Calculated properties

| compound | space group | case | method | remark | result |
|---|---|---|---|---|---|
| non-crystalline La0.58Hf0.42O1.71 | - | - | r2SCAN+rVV10 | a learned potential made the glass | Cahill-Watson-Pohl minimum thermal conductivity at T = 300 K 0.74 W/(m K); κ_min (Cahill-Pohl, high-T limit) 0.80 W/(m K); P-wave velocity VP 4.40 km s⁻¹; transverse sound velocity 2.21 km s⁻¹ |
| Gd5Ru2O12 | C2/m | at 300 K | r2SCAN | - | frequency at which the normalised accumulated lattice thermal conductivity for 100 nm crystallites reaches 50% 79 cm⁻¹; frequency at which the normalised accumulated lattice thermal conductivity for 100 nm crystallites reaches 90% 271 cm⁻¹ |
| NiAl(110) on Al-ended Ti3AlC2(0001) (312 MAX structure) | - | - | r2SCAN+rVV10 | - | work of interfacial separation per unit area 2.93 J/m²; interfacial work of adhesion (bounded above by 2γ of the metal) 2.93 J/m²; contact angle θ 62.3 deg; interfacial distance 2.08 Å |
| Tl(NO3)2 | #1 | - | r2SCAN | - | single-crystal elastic constant C44 9.6 GPa; single-crystal elastic constant C55 5.0 GPa; single-crystal elastic constant C66 5.1 GPa; single-crystal elastic constant C14 -2.6 GPa; single-crystal elastic constant C15 -0.6 GPa; single-crystal elastic constant C16 1.8 GPa |